## KSi₂N₃ [C2/c]
DFT-r2SCAN results
conventional cell volume: 1169 Å³
number of formula units Z: 16
volume per atom: 12.18 Å³

## Mg3Pt2CuGa3 [P-62m]
r²SCAN+SOC results
conventional cell volume: 146.3 Å³
number of formula units Z: 1
volume per atom: 16.26 Å³

## ScTiAs [I4/mmm]
DFT-PBE results
conventional cell volume: 215.9 Å³
number of atoms in the cell: 12

## CaLaPrZn [I4/mmm]
DFT-HSE06 results
conventional cell volume: 542.2 Å³
number of formula units Z: 4

## NpAsS [P4/nmm]
DFT-r2SCAN results
conventional cell volume (6 atoms): 129.0 Å³
volume per atom: 21.50 Å³

## Ni₉In₂GaN₃ [P3̄m1]
PET-OMat-S (machine-learned potential) results
conventional cell volume: 169.3 Å³
number of formula units Z: 1

## NbMo₂Te₆ [P6̄m2]
r²SCAN+rVV10 results
conventional cell volume: 244.5 Å³
number of formula units Z: 1

## Y₃AlN₂ [P6₃/mmc]
DFT-r2SCAN results
conventional cell volume (12 atoms): 220.9 Å³
volume per atom: 18.41 Å³

## C₁₄H₁₈F₂N₆O₆ [P1̄]
r²SCAN+rVV10 results
conventional cell volume: 401.1 Å³
number of atoms in the cell: 46

## InAlP₂ [P3m1]
SCAN results
conventional cell volume: 91.30 Å³
number of formula units Z: 1

## BaPd₂Zn₅ [Immm]
DFT-PBEsol results
conventional cell volume (Z = 2): 299.9 Å³

## DyLaRu₆BC₃ [P6̄m2]
DFT-PBE results
conventional cell volume (12 atoms): 155.7 Å³

## Cs2LiVO4 [Cmc21]
SevenNet-l3i5 (machine-learned potential) results
conventional cell volume (32 atoms): 639.9 Å³

## ZnCdIn₂Ga₂Se₄Te₄ [C2]
DFT-PBEsol results
conventional cell volume: 817.6 Å³
number of formula units Z: 2

## Zr₂HfNbSe₈ [C2/m]
r²SCAN+rVV10 results
conventional cell volume (24 atoms): 587.6 Å³
volume per atom: 24.49 Å³

## RhInSb2 [Cmce]
r²SCAN+rVV10 results
conventional cell volume: 700.2 Å³
number of formula units Z: 8
volume per atom: 21.88 Å³

## La₅Bi₄S [Immm]
r²SCAN+rVV10 results
conventional cell volume: 682.6 Å³
number of atoms in the cell: 20

## MgZnGaAl₃O₈ [R3m]
PET-OMat-S (machine-learned potential) results
conventional cell volume (hexagonal axes): 420.8 Å³
number of formula units Z: 3

## Li3SbSe4 [I-42m]
DFT-r2SCAN results
conventional cell volume: 405.3 Å³
number of atoms in the cell: 16
volume per atom: 25.33 Å³

## TaNbCo3Ag [R3m]
SevenNet-l3i5 (machine-learned potential) results
conventional cell volume (hexagonal axes, Z = 3): 257.5 Å³

## Pd4Pt5 [Immm]
DFT-r2SCAN results
conventional cell volume (Z = 2): 271.8 Å³

## Re₂OsAl₂ [I4/mmm]
DFT-r2SCAN results
conventional cell volume (10 atoms): 140.0 Å³
volume per atom: 14.00 Å³

## MgSnS2 [P4mm]
rev-vdW-DF2 results
conventional cell volume (4 atoms): 97.78 Å³

## CsP₄F₁₃ [I4̄]
SevenNet-l3i5 (machine-learned potential) results
conventional cell volume: 634.4 Å³
number of formula units Z: 2

## Sr3Bi2Al2O3 [P3]
r²SCANh results
conventional cell volume: 272.1 Å³
number of atoms in the cell: 10

## RuPtNiAl [F4̄3m]
HSEsol results
conventional cell volume: 208.8 Å³
number of formula units Z: 4

## Li₂IrI₃Br₃ [P1]
rVV10 results
conventional cell volume (Z = 1): 254.9 Å³

## Mg4AuGa [R-3m]
DFT-r2SCAN results
conventional cell volume (hexagonal axes): 396.4 Å³
number of formula units Z: 3
volume per atom: 22.02 Å³

## HgMnSeTe [P3m1]
SOGGA results
conventional cell volume (Z = 2): 232.6 Å³
volume per atom: 29.08 Å³

## In₃P₂Sb [I4̄m2]
DFT-PBEsol results
conventional cell volume (12 atoms): 339.2 Å³

## LuNbO₄ [C2/m]
DFT-r2SCAN results
conventional cell volume: 354.7 Å³
number of atoms in the cell: 24

## TiS2 [P63mc]
DFT (LDA) results
conventional cell volume: 106.7 Å³
number of formula units Z: 2